* Sr₃AlNbO₇ [I4mm]: SevenNet-l3i5 (machine-learned potential) unit cell volume 328.3 Å³, number of atoms in the cell 24
* Nb₂Mo₇W₅ [Pm]: PET-MAD-S 1.6 (machine-learned potential) unit cell volume 225.6 Å³, number of formula units Z 1
* In₂SnBr₆ [R3]: r2SCAN+rVV10 unit cell volume (hexagonal axes, Z = 3) 875.6 Å³, volume per atom 32.43 Å³
* Sn₇C [P4̄3m]: vdW-DF-cx conventional cell volume 237.2 Å³, number of atoms in the cell 8, volume per atom 29.65 Å³
* Pt₃Cd [Cmmm]: r2SCAN-L cell volume 131.7 Å³, number of atoms in the cell 8
* ordered Hf₀.₅Zr₂.₅N [C2]: r2SCAN volume of the unit cell (16 atoms) 290.5 Å³
* PbLa₂O₄ [Cmcm]: HSE06 unit cell volume 502.0 Å³, number of atoms in the cell 28, volume per atom 17.93 Å³
* V₇Ir [I4/mmm]: HSE06 unit cell volume 207.6 Å³, number of formula units Z 2, volume per atom 12.98 Å³